{"compound": "Au3NbTe4", "space_group": "P-43m", "system": "interstitial H", "method": "r²SCAN+rVV10 with HSE06 band edges", "0–0 transition energy for electron capture starting from charge state +1 [eV]": 1.10, "relaxation energy for electron capture in charge state +1 [eV]": 0.46, "average phonon energy ⟨ħω⟩ for electron trapping at a defect of charge +1 [meV]": 33, "lower limit of the Huang-Rhys parameter for electron capture at q = +1": 13.8, "classical electron capture barrier for charge state +1 [eV]": 0.23, "peak emission energy Eem for electron capture at charge +1 (if radiative) [eV]": 0.64}
{"compound": "Ca2PtSnO6", "space_group": "P21/c", "system": "N on O's site, site 4e at 0.14 0.2 0.45", "method": "r²SCAN with HSE06 band edges", "zero-phonon line for hole capture in charge state -1 [eV]": 1.85, "Franck–Condon relaxation energy on hole trapping by the -1 charge state [eV]": 0.56, "avg. phonon energy (h⁺ capture at q = -1) [meV]": 54, "lower bound on the Huang–Rhys factor S for hole capture in charge state -1": 10.4, "classical barrier ΔEb for non-radiative hole capture in the -1 charge state [eV]": 0.75, "peak emission energy Eem for hole capture at charge -1 (if radiative) [eV]": 1.29}
{"compound": "V2O5", "space_group": "Cc", "system": "Cl on O's site, site 4a at 0.52 0.16 0.02", "method": "r²SCAN with HSE06 band edges", "zero-phonon line for hole capture in charge state 0 [eV]": 2.09, "Franck–Condon relaxation energy on hole trapping by the 0 charge state [eV]": 0.54, "avg. phonon energy (h⁺ capture at q = 0) [meV]": 95, "lower bound on the Huang–Rhys factor S for hole capture in charge state 0": 5.6, "classical barrier ΔEb for non-radiative hole capture in the 0 charge state [eV]": 1.12, "peak emission energy Eem for hole capture at charge 0 (if radiative) [eV]": 1.55}
{"compound": "cubic Y3ScO6", "space_group": "Ia-3", "system": "scandium self-interstitial", "method": "r²SCAN with HSE06 band edges", "zero-phonon line for hole capture in charge state +2 [eV]": 3.72, "Franck–Condon relaxation energy on hole trapping by the +2 charge state [eV]": 0.89, "avg. phonon energy (h⁺ capture at q = +2) [meV]": 59, "lower bound on the Huang–Rhys factor S for hole capture in charge state +2": 15.1, "classical barrier ΔEb for non-radiative hole capture in the +2 charge state [eV]": 2.23, "peak emission energy Eem for hole capture at charge +2 (if radiative) [eV]": 2.82}
{"compound": "wurtzite BeTe", "space_group": "P63mc", "system": "F on Te's site", "method": "r²SCAN with HSE06 band edges", "zero-phonon line for hole capture in charge state 0 [eV]": 1.79, "Franck–Condon relaxation energy on hole trapping by the 0 charge state [eV]": 0.44, "avg. phonon energy (h⁺ capture at q = 0) [meV]": 40, "lower bound on the Huang–Rhys factor S for hole capture in charge state 0": 11.2, "classical barrier ΔEb for non-radiative hole capture in the 0 charge state [eV]": 1.01, "peak emission energy Eem for hole capture at charge 0 (if radiative) [eV]": 1.34}
{"compound": "Hg2(AsO4)F", "space_group": "C2/c", "system": "interstitial O", "method": "r²SCAN with HSE06 band edges", "0–0 transition energy for electron capture starting from charge state +1 [eV]": 1.24, "relaxation energy for electron capture in charge state +1 [eV]": 1.33}
{"compound": "hexagonal InAlO3", "space_group": "P63/mmc", "system": "magnesium substituting for indium", "method": "r²SCAN with HSE06 band edges", "remark": "further charges may be stable", "0–0 transition energy for electron capture starting from charge state 0 [eV]": 2.98, "relaxation energy for electron capture in charge state 0 [eV]": 1.08, "average phonon energy ⟨ħω⟩ for electron trapping at a defect of charge 0 [meV]": 69, "lower limit of the Huang-Rhys parameter for electron capture at q = 0": 15.8, "classical electron capture barrier for charge state 0 [eV]": 0.83, "peak emission energy Eem for electron capture at charge 0 (if radiative) [eV]": 1.89}
{"compound": "orthorhombic SrAgAsO4", "space_group": "Cmcm", "system": "chromium substituting for arsenic", "method": "r²SCAN with HSE06 band edges", "zero-phonon line for hole capture in charge state 0 [eV]": 1.85, "Franck–Condon relaxation energy on hole trapping by the 0 charge state [eV]": 0.80, "avg. phonon energy (h⁺ capture at q = 0) [meV]": 73, "lower bound on the Huang–Rhys factor S for hole capture in charge state 0": 11.0, "classical barrier ΔEb for non-radiative hole capture in the 0 charge state [eV]": 0.34, "peak emission energy Eem for hole capture at charge 0 (if radiative) [eV]": 1.05}
{"compound": "maricite-type AgMgVO4", "system": "terbium substituting for silver", "method": "r²SCAN with HSE06 band edges", "remark": "further charges may be stable", "zero-phonon line for hole capture in charge state +1 [eV]": 2.51, "Franck–Condon relaxation energy on hole trapping by the +1 charge state [eV]": 0.92, "avg. phonon energy (h⁺ capture at q = +1) [meV]": 69, "lower bound on the Huang–Rhys factor S for hole capture in charge state +1": 13.4, "classical barrier ΔEb for non-radiative hole capture in the +1 charge state [eV]": 0.68, "peak emission energy Eem for hole capture at charge +1 (if radiative) [eV]": 1.59}
{"compound": "orthorhombic Cd2BeO3", "space_group": "Cmc21", "system": "oxygen-site vacancy, 4a position with (x, y, z) = (0, 0.41, 0.16)", "method": "r²SCAN with HSE06 band edges", "remark": "further charges may be stable", "zero-phonon line for hole capture in charge state +1 [eV]": 1.79, "Franck–Condon relaxation energy on hole trapping by the +1 charge state [eV]": 0.49, "avg. phonon energy (h⁺ capture at q = +1) [meV]": 44, "lower bound on the Huang–Rhys factor S for hole capture in charge state +1": 11.2, "classical barrier ΔEb for non-radiative hole capture in the +1 charge state [eV]": 0.85, "peak emission energy Eem for hole capture at charge +1 (if radiative) [eV]": 1.29}
{"compound": "Hf3ZrO8", "space_group": "P1", "system": "Nd on Zr's site", "method": "r²SCAN with HSE06 band edges", "0–0 transition energy for electron capture starting from charge state 0 [eV]": 4.92, "relaxation energy for electron capture in charge state 0 [eV]": 1.30, "average phonon energy ⟨ħω⟩ for electron trapping at a defect of charge 0 [meV]": 68, "lower limit of the Huang-Rhys parameter for electron capture at q = 0": 19.2, "classical electron capture barrier for charge state 0 [eV]": 2.50, "peak emission energy Eem for electron capture at charge 0 (if radiative) [eV]": 3.61}
{"compound": "trigonal BiB2O4F", "space_group": "P32", "system": "nitrogen substituting for oxygen, 3a position with (x, y, z) = (0.15, 0.35, 0.6)", "method": "r²SCAN with HSE06 band edges", "0–0 transition energy for electron capture starting from charge state 0 [eV]": 3.91, "relaxation energy for electron capture in charge state 0 [eV]": 1.29, "average phonon energy ⟨ħω⟩ for electron trapping at a defect of charge 0 [meV]": 80, "classical electron capture barrier for charge state 0 [eV]": 1.33, "peak emission energy Eem for electron capture at charge 0 (if radiative) [eV]": 2.62, "emission FWHM at 300 K for electron capture in charge state 0 [eV]": 0.79}
{"compound": "alpha-Si3N4", "space_group": "P31c", "system": "Cr on Si's site, site 6c at 0.08 0.51 0", "method": "DFT-HSE06", "0–0 transition energy for electron capture starting from charge state 0 [eV]": 3.19, "relaxation energy for electron capture in charge state 0 [eV]": 0.90, "lower limit of the Huang-Rhys parameter for electron capture at q = 0": 8.4, "classical electron capture barrier for charge state 0 [eV]": 1.44, "peak emission energy Eem for electron capture at charge 0 (if radiative) [eV]": 2.28, "emission FWHM at 300 K for electron capture in charge state 0 [eV]": 0.74}
{"compound": "tetragonal Sr2MgGe2O7", "space_group": "P-421m", "system": "antimony substituting for germanium", "method": "r²SCAN with HSE06 band edges", "zero-phonon line for hole capture in charge state 0 [eV]": 3.42, "Franck–Condon relaxation energy on hole trapping by the 0 charge state [eV]": 1.60, "avg. phonon energy (h⁺ capture at q = 0) [meV]": 50, "lower bound on the Huang–Rhys factor S for hole capture in charge state 0": 31.8, "peak emission energy Eem for hole capture at charge 0 (if radiative) [eV]": 1.82}